1. Mo₅W₂Ta in I4/mmm, #139: r²SCAN unit cell volume (16 atoms) 255.1 Å³
2. TiIBr in Pmn2₁, #31: r²SCAN+U+rVV10 unit cell volume 373.8 Å³, number of formula units Z 4, volume per atom 31.15 Å³
3. zirconium silicate in P2, #3: PBE unit cell volume (18 atoms) 337.2 Å³
4. IrTi₃ in Fm3̄m, #225: PET-OMAD-S (machine-learned potential) unit cell volume 240.0 Å³, number of formula units Z 4
5. zinc selenide in R3m, #160: PET-OMat-S (machine-learned potential) unit cell volume (hexagonal axes, 24 atoms) 567.4 Å³
6. sodium iodate in Pmn2₁, #31: MACE-MPA-0 (machine-learned potential) (remark: doubtful: it relaxed to a cell whose proportions differ from the given one's by over 8%) unit cell volume 197.0 Å³, number of formula units Z 2
7. Ti₃Al₂MgO₁₀ in P1̄, #2: r²SCAN unit cell volume 159.4 Å³, number of atoms in the cell 16
8. wurtzite AlSb in P63mc: r²SCAN+rVV10 unit cell volume 116.7 Å³, number of formula units Z 2
9. cubic perovskite lead zirconate: r²SCAN unit cell volume (5 atoms) 72.07 Å³
10. gold difluoride in Immm, #71: rev-vdW-DF2 unit cell volume (Z = 2) 97.89 Å³
11. SrBe2P2 in I4/mmm: r²SCAN+rVV10 unit cell volume 166.9 Å³, number of formula units Z 2
12. SrBi2O4 in C2/m: PBEsol unit cell volume 261.3 Å³, number of formula units Z 2